First-principles data

r2SCAN+rVV10, against HSE06's band edges run on KSO2Br [No. 59], substitutional Rh on the S site (Rh_{S}) finished: defect's donor level, below the conduction-band bottom = 1.60 eV, defect's acceptor level, above the valence-band top = 2.30 eV, defect's deepest level, from the nearer band edge = 1.09 eV
a hydrogen-like model (on r2SCAN's band mass) run on bismuth oxysulfide [No. 58], substitutional Si on the Bi site (Si_{Bi}) (remark: a hydrogen-like estimate) finished: defect's donor level, below the conduction-band bottom = 0.00 eV